Simulation summary

Within r²SCAN, the 119Sn nuclear gamma resonance (NGR) spectrum of Sn2Ni2Ce (P4/nmm, #129) is found to have a mean isomer shift against CaSnO3 or SnO2 of 1.68 mm/s. The 119Sn Mössbauer spectrum of Sn2SbAs (R3m) was studied in r2SCAN+rVV10, where its mean isomer shift against CaSnO3 or SnO2 equals 2.60 mm/s.